DFT results

According to r2SCAN, tetragonal SmCo2Ge2 in #139 (remark: 4f moments left out) has a magnetic moment per formula unit of 0.00 μB.

According to PBE, tetragonal PtBe2 in #139 has a magnetic moment of 0.00 μB per formula unit.

According to r2SCAN, hexagonal Pr3Co13B2 in #191 (remark: 4f moments left out; the magnetic order is undecided) has a total spin moment of 17.17 μB per formula unit.

At the r2SCAN level, trigonal Sn2TeI2 in #164 shows a magnetic moment of 0.00 μB per formula unit.

According to r²SCAN+D4, rhombohedral cadmium bromide in #166 has a net magnetic moment per formula unit of 0.00 μB.

At the r2SCAN level, rhombohedral Ni3In2Se2 in #166 shows a magnetic moment of 0.00 μB per formula unit.

According to r2SCAN, rhombohedral Cr2Fe3Ge2 in #160 has a net moment of 7.88 μB per formula unit.

According to r²SCANh, trigonal BiTh2ON in #156 has a magnetic moment of 0.00 μB per formula unit.

At the r2SCAN level, tetragonal vanadium antimonate in #113 shows a magnetic moment of 0.00 μB per formula unit.

At the r²SCAN+rVV10 level, wurtzite zinc selenide shows a total spin moment of 0.00 μB per formula unit.

At the mBJ level, tetragonal manganese gallate in #82 (remark: other calculations of this phase find no net moment) shows a magnetic moment of 5.00 μB per formula unit.

According to r2SCAN, Sr2PtN2 in I4/mmm has a total spin moment per formula unit of 0.00 μB.

According to TM, orthorhombic BaCoO2 in #67 has a magnetic moment of 0.00 μB/formula unit.

At the r²SCAN+U level, orthorhombic ZnCoSnO4 in #74 shows a net moment per formula unit of 0.00 μB.

At the r²SCAN+rVV10 level, CsGaS2-mC16 shows a total spin moment of 0.00 μB/formula unit.

According to PBEsol, cubic Mg3Al2Ge3As8 in #217 has a total spin moment of 0.00 μB/formula unit.

According to r2SCAN, Cu5Si2 in P4/mmm has a total magnetic moment per formula unit of 0.00 μB.

According to LDA, Mn2CdZnO4 in P4/mmm (remark: not the ground state) has a magnetic moment per formula unit of 9.73 μB.

At the r²SCAN+U level, Sr7Cu8MgO16 in Cm shows a magnetic moment per formula unit of 0.00 μB.

At the rev-vdW-DF2 level, monoclinic tetrafluoroethylene in #14 shows a net magnetic moment per formula unit of 0.00 μB.

According to r2SCAN, La2Co2Al in C2/c has a net magnetic moment of 0.00 μB/formula unit.

According to r²SCAN+rVV10, orthorhombic CsRb2TlSe2 in #31 has a magnetic moment of 0.00 μB per formula unit.

According to optB88-vdW, rhombohedral Sc3CrO6 in #148 has a magnetic moment per formula unit of 3.0 μB.

At the LDA level, rhombohedral MgLa2FeSe6 in #148 shows a total magnetic moment of 0.00 μB per formula unit.